Within SCAN, AlAg2Y3 in P4/mmm, no. 123 is found to have a density of states within about 0.2 eV of the Fermi level of 0.522 states/eV per atom.

Pd3Ca2As5 in Ibam, no. 72 was studied in r2SCAN, where its nearest neighbours (Pd–As) equals 2.48 Å and its nearest neighbours (Ca–As) equals 2.99 Å.

Pr2Pt3Si5 in Ibam was studied in r2SCAN, where its elastic constant (C11) equals 253 GPa, its elastic constant (C12) equals 114 GPa, its elastic constant (C13) equals 98.7 GPa, its elastic constant (C22) equals 235 GPa, its elastic constant (C23) equals 103 GPa and its elastic constant (C33) equals 211 GPa.

CuMoHf2 in P4/mmm, no. 123 was studied in r2SCAN, where its shear modulus equals 53.1 GPa, its Young's modulus equals 142 GPa, its Poisson ratio equals 0.33, its density equals 12.2 g/cm³, its hydrostatic bulk modulus equals 141 GPa and its universal anisotropy index equals 0.07.